Calculated properties

[DFT (r2SCAN)] orthorhombic Ca1 La1 Ni1 (Cmcm, No. 63): conventional cell volume = 353.2 Å³, number of formula units Z = 4
[hybrid DFT (HSE06)] monoclinic Sb2 Sr1 (P2₁/m, No. 11): conventional cell volume (Z = 2) = 193.3 Å³
[r2SCAN+rVV10] hexagonal Ba1 Sb2 Sr1 (P-62m, No. 189): conventional cell volume = 480.2 Å³, number of formula units Z = 3
[r2SCAN+rVV10] orthorhombic Ge1 Te3 Tl2 (Pnma, No. 62): conventional cell volume (48 atoms) = 1552 Å³
[PET-OMat-S (machine-learned potential)] Ir5GaAl4 (P4/mmm): conventional cell volume = 138.2 Å³, number of formula units Z = 1
[DFT (r2SCAN)] Rh2ZrIn (Fm-3m): conventional cell volume (Z = 4) = 270.9 Å³
[DFT (r2SCAN)] tetragonal Ru4 Ta1 Zr5 (P4/mmm, No. 123): conventional cell volume (Z = 1) = 179.3 Å³
[DFT (r2SCAN)] MnP-type RhGe: conventional cell volume = 121.5 Å³, number of formula units Z = 4
[DFT-PBE] monoclinic Cu1 Na1 O2 (C2/m, No. 12): conventional cell volume = 97.64 Å³, number of atoms in the cell = 8
[PBE+D3(BJ)] trigonal Se (P3221): conventional cell volume = 72.60 Å³, number of atoms in the cell = 3
[EAM (force field)] rhombohedral Al7 Mo6 (R-3m, No. 166) (remark: doubtful: it relaxed to a cell whose proportions differ from the given one's by over 8%): conventional cell volume (hexagonal axes) = 633.0 Å³, number of atoms in the cell = 39, volume per atom = 16.23 Å³
[DFT-PBEsol] tetragonal La1 N1 Pt1 (P4₂/mmc, No. 131): conventional cell volume = 107.0 Å³, number of atoms in the cell = 6, volume per atom = 17.83 Å³
[optB88-vdW] NbIrPb (F-43m): conventional cell volume (Z = 4) = 254.4 Å³
[DFT (r2SCAN)] monoclinic Li1 Na1 O3 Pb1 (C2/c, No. 15): conventional cell volume = 285.4 Å³, number of atoms in the cell = 24
[DFT (r2SCAN)] beta-Li₃TaO₄: conventional cell volume (64 atoms) = 594.6 Å³
[hybrid DFT (HSE06)] cubic Ga5 O12 Y3 (Ia-3d, No. 230): conventional cell volume (160 atoms) = 1850 Å³